DFT results

Within DFT (PBEsol), moganite (silicon dioxide) is found to have a unit-cell volume (Z = 12) of 468.7 Å³. Within vdW-DF2, Tl2MnFCl3 (#71) (remark: not the ground state) is found to have a unit-cell volume of 372.7 Å³ and a number of atoms in the cell of 14. Within r²SCAN+U, CaPbCu2F8 (I-4) is found to have a unit cell volume (24 atoms) of 331.7 Å³ and a volume per atom of 13.82 Å³. Within DFT (r2SCAN), WMo5Pt2 (P-4m2) is found to have a cell volume (8 atoms) of 124.1 Å³. Within DFT (r2SCAN), MgAl (#63) is found to have a cell volume of 153.8 Å³ and a number of atoms in the cell of 8. Within DFT (r2SCAN), thorium monotelluride (#187) is found to have a conventional cell volume (Z = 1) of 63.90 Å³. Rb2LuScS4 (#164) was studied in optB86b-vdW, where its unit cell volume equals 198.0 Å³ and its number of formula units Z equals 1. Within DFT (LDA), BaPbZrSnO6 (#25) is found to have a volume of the unit cell of 139.1 Å³, a number of atoms in the cell of 10 and a volume per atom of 13.91 Å³. Within PBE+D3, Ba2ZnBi2 (#72) is found to have a unit cell volume (20 atoms) of 769.4 Å³. Within DFT (PBE), TiS (P-6m2) is found to have a cell volume of 29.82 Å³ and a number of formula units Z of 1. Within DFT (r2SCAN), NaGaAs (#12) is found to have a cell volume of 277.8 Å³ and a number of atoms in the cell of 12. Ba2PbScTi2O9 (#164) was studied in HSEsol, where its unit cell volume (15 atoms) equals 189.2 Å³. Within GFN1-xTB (tight binding), GaAlAs2 (Pmn21) is found to have a unit cell volume of 182.5 Å³ and a number of formula units Z of 2. Within AM05, NiCu3 (#139) is found to have a conventional cell volume of 87.44 Å³ and a number of atoms in the cell of 8. Within r²SCAN+rVV10, CuSc2AlO5 (#156) is found to have a unit cell volume (9 atoms) of 102.6 Å³. Within optPBE-vdW, BeCd6S7 (R3) is found to have a cell volume V (hexagonal axes, Z = 3) of 1016 Å³. Zr5Al2Sb (#140) was studied in DFT (r2SCAN), where its unit cell volume (Z = 4) equals 678.4 Å³. WCrO6 (#129) was studied in PET-MAD-S 1.6 (machine-learned potential), where its unit cell volume equals 224.8 Å³, its number of atoms in the cell equals 16 and its volume per atom equals 14.05 Å³. Al3InSb4 (#215) was studied in DFT (r2SCAN), where its conventional cell volume equals 246.7 Å³ and its number of formula units Z equals 1. La3NbS5 (#176) was studied in r²SCAN+rVV10, where its unit-cell volume equals 1381 Å³ and its number of atoms in the cell equals 54. Within PBE0, Zn7CrHf8F48 (C2/m) is found to have a conventional cell volume of 2098 Å³ and a number of formula units Z of 2. Within DFT (r2SCAN), Sr2PtP3 (#69) is found to have a cell volume V (Z = 8) of 1074 Å³. C3H4BrN3O3Pb (Pna21) was studied in r²SCAN+rVV10, where its cell volume V (Z = 4) equals 732.6 Å³. Within hybrid DFT (HSE06), CdRhPdZn (F-43m) is found to have a cell volume of 243.6 Å³ and a number of formula units Z of 4.